Q: What does DFT (PBEsol) give for Ge7S2SeTe4 [R3m]?
A: The volume of the conventional unit cell (hexagonal axes) is 983.8 Å³ and the number of formula units Z is 3.

Task: estimate the r2SCAN+U result for CrVO3 [Ibca].
Answer: conventional cell volume 816.0 Å³ and number of atoms in the cell 80

Q: What does r2SCAN+rVV10 give for the cesium tungsten bromide Cs3W2Br9 [R3m]?
A: The unit-cell volume (hexagonal axes, Z = 3) is 1365 Å³ and the volume per atom is 32.49 Å³.

Task: estimate the r2SCAN meta-GGA result for SnGeSi2O8 [P3m1].
Answer: unit-cell volume 243.2 Å³ and number of atoms in the cell 12

Task: estimate the SevenNet-0 (machine-learned potential) result for intermetallic AgIn2 [I4/mmm].
Answer: volume of the unit cell 138.9 Å³ and number of atoms in the cell 6

Task: estimate the HSE06 hybrid DFT result for the barium chloride Ba2Cl5 [Ibam].
Answer: unit cell volume (28 atoms) 797.5 Å³

Q: What does DFT (PBEsol) give for the lithium silver fluoride Li4AgF5 [C2/m]?
A: The volume of the conventional unit cell is 194.8 Å³ and the number of atoms in the cell is 20.

Task: estimate the vdW-DF-cx result for Ca3SiSe [P3m1].
Answer: unit cell volume (5 atoms) 140.0 Å³

Q: What does DFT (PBEsol) give for intermetallic MgYRh [P-62m]?
A: The volume of the unit cell is 180.5 Å³ and the number of formula units Z is 3.

Q: What does r2SCAN+rVV10 give for Y4SnSbSe2 [P2/m]?
A: The cell volume (8 atoms) is 214.7 Å³.

Task: estimate the r2SCAN meta-GGA result for B2 MoAl.
Answer: volume of the unit cell 30.10 Å³ and number of formula units Z 1

Q: What does r2SCAN+rVV10 give for RbAsCl4 [P-1]?
A: The unit-cell volume (Z = 4) is 715.0 Å³ and the volume per atom is 29.79 Å³.

Task: estimate the SevenNet-l3i5 (machine-learned potential) result for the lithium magnesium manganese oxide Li2MgMn3O8 [R-3m].
Answer: volume of the conventional unit cell (hexagonal axes) 434.7 Å³ and number of formula units Z 3

Task: estimate the PET-MAD-S 1.6 (machine-learned potential) result for Sn2Si [C2/m].
Answer: cell volume (Z = 4) 353.5 Å³

Task: estimate the r2SCAN+U+rVV10 result for FeGeF7 [C222_1].
Answer: unit cell volume (36 atoms) 405.7 Å³ and volume per atom 11.27 Å³

Q: What does r2SCAN meta-GGA give for ScB2N3 [Cmc21]?
A: The unit cell volume is 209.0 Å³, the number of atoms in the cell is 24 and the volume per atom is 8.710 Å³.